- CsNaTiO₃ in Cmcm, at 600 K: DFT-r2SCAN κL along a 2.0 W m⁻¹ K⁻¹, LTC along the b-axis 1.2 W m⁻¹ K⁻¹, lattice thermal conductivity along the c axis 4.1 W m⁻¹ K⁻¹
- Sr₃BN₃ in P4/mmm, at 600 K: DFT-r2SCAN lattice thermal conductivity along the a axis within a single 100 nm grain 2.2 W m⁻¹ K⁻¹, b-axis lattice thermal conductivity of a single 100 nm grain 2.2 W m⁻¹ K⁻¹, lattice thermal conductivity along the c axis within a single 100 nm grain 1.6 W m⁻¹ K⁻¹